Crystal & Space group & Method & Remark & Result \\
\hline
Nb & Im-3m & PBE & - & cell volume V (2 atoms) 36.12 Å³; volume per atom 18.06 Å³ \\
trigonal Si₂SeCTe₅ & P3m1 & optB88-vdW & - & cell volume V 237.9 Å³; number of formula units Z 1 \\
triclinic Ba₁₂MoSn₄P₁₁ & P1 & r²SCAN+rVV10 & - & cell volume V 882.0 Å³; number of formula units Z 1; volume per atom 31.50 Å³ \\
orthorhombic ZnSiPAs & I2₁2₁2₁ & PET-OMAD-S+D3(BJ) (machine-learned potential) & - & cell volume V 310.4 Å³; number of atoms in the cell 16 \\
triclinic Ag₇IrF₁₂ & P-1 & r2SCAN & - & cell volume V 559.6 Å³; number of atoms in the cell 40; volume per atom 13.99 Å³ \\
rhombohedral Ti₄Mo & R-3m & PBEsol & - & cell volume V (hexagonal axes) 242.4 Å³; number of formula units Z 3; volume per atom 16.16 Å³ \\
monoclinic HgTi₂N₂Cl₄ & P2₁/c & r²SCAN+rVV10 & - & cell volume V (36 atoms) 725.0 Å³ \\
monoclinic ZrO₂ & - & PBEsol & doubtful & cell volume V (Z = 4) 139.8 Å³; volume per atom 11.65 Å³ \\